DFT results

Within DFT (r2SCAN), GaTi2Zr (P4/mmm) is found to have a hull distance of 75 meV/atom, a cohesive energy per atom of 4.80 eV/atom, a D(EF) of 0.57 per eV per atom, a bare electronic specific heat coefficient γ of 5.40 mJ/(mol K²) and a volumetric mass density of 5.95 g/cm3.
Within DFT (r2SCAN), AlNi2Gd2 (Immm) is found to have a hull distance of 0.0 meV/atom, a cohesive energy per atom of 4.65 eV/atom, a D(EF) of 0.71 per eV per atom, a bare electronic specific heat coefficient γ of 8.35 mJ/(mol K²) and a volumetric mass density of 8.05 g/cm3.
La5CS4 (I4/m) was studied in DFT (r2SCAN), where its hull distance equals 15 meV/atom, its cohesive energy per atom equals 5.91 eV/atom, its D(EF) equals 0.42 per eV per atom, its bare electronic specific heat coefficient γ equals 9.9 mJ/(mol K²) and its volumetric mass density equals 5.58 g/cm3.
Within DFT (r2SCAN), FeScPH (P4/nmm) is found to have a hull distance of 0.0 meV/atom, a cohesive energy per atom of 4.46 eV/atom, a D(EF) of 0.17 per eV per atom, a bare electronic specific heat coefficient γ of 1.60 mJ/(mol K²) and a volumetric mass density of 4.57 g/cm3.
In5Mg3Ba2 (P-4m2) was studied in DFT (r2SCAN), where its hull distance equals 0.0 meV/atom, its cohesive energy per atom equals 2.58 eV/atom, its D(EF) equals 0.39 per eV per atom, its bare electronic specific heat coefficient γ equals 9.3 mJ/(mol K²) and its volumetric mass density equals 5.15 g/cm3.
Within DFT (r2SCAN), Sr3Cu8Zn3 (Immm) is found to have a hull distance of 52 meV/atom, a cohesive energy per atom of 3.01 eV/atom, a D(EF) of 0.39 per eV per atom, a bare electronic specific heat coefficient γ of 12.9 mJ/(mol K²) and a volumetric mass density of 6.13 g/cm3.
Au6Ag6Ca (Immm) was studied in DFT (r2SCAN), where its hull distance equals 50 meV/atom, its cohesive energy per atom equals 3.25 eV/atom, its D(EF) equals 0.28 per eV per atom, its bare electronic specific heat coefficient γ equals 8.7 mJ/(mol K²), its volumetric mass density equals 12.48 g/cm3 and its formation energy with SOC equals -0.196 eV/atom.
Within DFT (r2SCAN), Ca3Cd2In (Cmmm) is found to have a hull distance of 4 meV/atom, a cohesive energy per atom of 2.25 eV/atom, a D(EF) of 0.54 per eV per atom, a bare electronic specific heat coefficient γ of 7.62 mJ/(mol K²) and a volumetric mass density of 4.55 g/cm3.
Within DFT (r2SCAN), EuPaN2 (R-3m) is found to have a hull distance of 0.0 meV/atom, a cohesive energy per atom of 6.21 eV/atom, a D(EF) of 0.33 per eV per atom, a bare electronic specific heat coefficient γ of 3.08 mJ/(mol K²), a volumetric mass density of 10.58 g/cm3 and a formation energy with SOC of -1.703 eV/atom.
Sn2Cu5Sc (P4/mmm) was studied in DFT (r2SCAN), where its hull distance equals 125 meV/atom, its cohesive energy per atom equals 3.86 eV/atom, its D(EF) equals 0.32 per eV per atom, its bare electronic specific heat coefficient γ equals 6.08 mJ/(mol K²), its volumetric mass density equals 8.13 g/cm3 and its formation energy with SOC equals -0.101 eV/atom.
Within r²SCAN+rVV10, Pu2SeCl2 (R-3m) is found to have a hull distance of 67 meV/atom, a cohesive energy per atom of 4.65 eV/atom, a D(EF) of 0.65 per eV per atom, a bare electronic specific heat coefficient γ of 7.60 mJ/(mol K²), a volumetric mass density of 8.05 g/cm3 and a formation energy with SOC of -2.046 eV/atom.
MgAg2F5 (Pbcn) was studied in DFT (r2SCAN), where its hull distance equals 104 meV/atom, its cohesive energy per atom equals 3.61 eV/atom, its D(EF) equals 0.12 per eV per atom, its bare electronic specific heat coefficient γ equals 2.32 mJ/(mol K²) and its volumetric mass density equals 4.89 g/cm3.